DFT results

compound & symmetry & method & result \\
\hline
MgGaF3 & R3m & r2SCAN & unit cell volume (hexagonal axes) 193.5 Å³; number of formula units Z 3; volume per atom 12.90 Å³ \\
antifluorite K2Te & - & PBE & cell volume (Z = 4) 558.9 Å³; volume per atom 46.57 Å³ \\
TmAu & Pm-3m & PET-OMat-S (machine-learned potential) & conventional cell volume 44.82 Å³; number of atoms in the cell 2 \\
tetragonal rutile VO2 & - & LDA & unit cell volume (6 atoms) 55.97 Å³ \\
Mn4Rh3Te4 & Pmm2 & r2SCAN & volume of the unit cell 235.4 Å³; number of formula units Z 1; volume per atom 21.40 Å³ \\
Ti2ZrSe5Te & P3m1 & r2SCAN+rVV10 & unit-cell volume (9 atoms) 218.2 Å³ \\
MgCoGe & P4/nmm & r2SCAN & cell volume V 90.96 Å³; number of formula units Z 2 \\
Zn3BeN2O & P4/mmm & r2SCAN & conventional cell volume (7 atoms) 70.80 Å³ \\
Y4AlN5 & R-3m & PBEsol & unit cell volume (hexagonal axes, Z = 3) 393.1 Å³ \\
Ge2WO5 & P1 & r2SCAN & unit-cell volume (80 atoms) 1194 Å³ \\
Co4MnAlGa2 & P4/mmm & PBEsol & unit cell volume 90.20 Å³; number of formula units Z 1 \\
Sr2BiSbO2Te3 & Cm & r2SCAN & cell volume V 506.9 Å³; number of formula units Z 2 \\
NdHf2Rh3Co2 & Pbam & PBE & unit-cell volume 269.9 Å³; number of atoms in the cell 16 \\
Cs2Al2N2S & C2/m & PET-OMAD-S (machine-learned potential) & unit cell volume (Z = 2) 283.4 Å³ \\
Cu2Ga3Al3TeS9 & P1 & r2SCAN & cell volume V 379.4 Å³; number of formula units Z 1 \\
NiCu2 & Immm & r2SCAN & cell volume V 66.18 Å³; number of atoms in the cell 6 \\
NbV7Pd & Imm2 & MACE-MPA-0 (machine-learned potential) & volume of the conventional unit cell 253.4 Å³; number of atoms in the cell 18; volume per atom 14.08 Å³ \\
MgRhTl & Cmcm & r2SCAN & unit cell volume 246.1 Å³; number of atoms in the cell 12 \\
NaBaCdBi & F-43m & B3LYP & volume of the unit cell 578.0 Å³; number of formula units Z 4 \\
RbNiWCl6 & P2221 & r2SCAN+U+rVV10 & cell volume V (Z = 2) 496.8 Å³ \\
V4Fe2O9F3 & P1 & PBE+U & conventional cell volume 199.6 Å³; number of atoms in the cell 18 \\
In2AsN & P4/mmm & PBEsol & conventional cell volume 71.76 Å³; number of atoms in the cell 4 \\
HfZrTi6N8 & Fmmm & SevenNet-0 (machine-learned potential) & cell volume (64 atoms) 656.7 Å³; volume per atom 10.26 Å³ \\
Mg3V2O5 & P21/m & r2SCAN & cell volume V 190.0 Å³; number of atoms in the cell 20; volume per atom 9.500 Å³ \\